Calculated properties

According to DFT (r2SCAN), MgNi7As2 (I4/mmm) has a principal component of the electric field gradient at the magnesium site of -0.15 ×10²¹ V/m², an EFG asymmetry parameter η at the Mg site of 0.00, a size of the Mg NMR quadrupolar coupling C_Q of 0.733 MHz, a highest-frequency Mg NQR line of 0.220 MHz, a principal component of the electric field gradient at the arsenic site of 1.29 ×10²¹ V/m² and an EFG asymmetry parameter η at the As site of 0.00.

At the r2SCAN+rVV10 level, melt-quenched amorphous Si86N14 (ρ = 2.564 g/cm³) (remark: a learned potential made the glass; this method failed its lab check; its conductivities tend to be low) shows an AF thermal conductivity at 600 K of 0.869 W m-1 K-1.

At the DFT (r2SCAN) level, the CaCu5-type lanthanum pentanickel(21-31) surface shows a γ_surf of 1.88 J m⁻².

At the r2SCAN+rVV10 level, melt-quenched amorphous (ZrO2)0.599(La2O3)0.13(HfO2)0.136(TiO2)0.136 (remark: a learned potential made the glass) shows a harmonic phonon specific heat at 100 K of 0.169 J/g·K, a harmonic phonon specific heat at 150 K of 0.256 J/g·K, a harmonic phonon specific heat at 200 K of 0.322 J/g·K, a harmonic phonon specific heat at 250 K of 0.370 J/g·K, a harmonic phonon specific heat at 300 K of 0.405 J/g·K and a harmonic phonon specific heat at 400 K of 0.448 J/g·K.

According to r2SCAN+rVV10, Pna21 BeSiN2(010) on P21/c HfO2(10-1) has a work of separation W_sep of 2.00 J m⁻², a shortest film–substrate distance of 1.59 Å and an interfacial dipole shift of 1.28 eV.

At the DFT (PBEsol) level, the Cs3BP2(110) surface (C2/c, #15) (6.6 Å film) shows a CBM depth below vacuum of 1.21 eV.

At the r2SCAN+rVV10 level, C7H7BO3 (Cc, #9) shows a number of 2p electrons per carbon atom in filled states of 2.8, a band center ε_2p − E_VBM of occupied C states of -4.19 eV, a number of 1s electrons per hydrogen atom in filled states of 0.6, a band center ε_1s − E_VBM of occupied H states of -5.60 eV, a number of 2p electrons per boron atom in filled states of 1.3 and a band center ε_2p − E_VBM of occupied B states of -4.65 eV.

At the DFT (r2SCAN) level, AgVAsO6 (C2/c, #15) (at 300 K) shows a phononic part of the thermal conductivity of 6.3 W m-1 K-1, a k_L (no isotope scattering) of 6.3 W m-1 K-1, a lattice thermal conductivity of a polycrystal with 100 nm grains of 4.4 W m-1 K-1, a thermal diffusivity due to phonons of 2.3 mm²/s, a C_V of 2.70 MJ/(m³ K) and a heat-capacity-weighted mean anharmonic linewidth relative to frequency (%) of 2.5.

According to DFT (r2SCAN), intermetallic Ac5Am (Cmmm, #65) has a magnetic moment at the Am site of 7.21 μB.

At the DFT (r2SCAN) level, La6ZnGe2S14 (P3) shows a bulk modulus of 63 GPa.

At the DFT (r2SCAN) level, intermetallic Ti3Fe2Co (P4/mmm, #123) shows an ε_2 at 3 eV excluding the intraband (Drude) term of 24 and an ε_2 at 5 eV excluding the intraband (Drude) term of 11.

At the r2SCAN+rVV10 level, CsSi3As3 (Pbam) shows a hull distance of 0.0 meV per atom, a cohesive energy of the solid of 3.83 eV per atom and a ρ of 3.84 g/cm³.